Calculated properties

- Ga₂Ag₃Ba [Cmcm]: r2SCAN computed bandgap 0.00 eV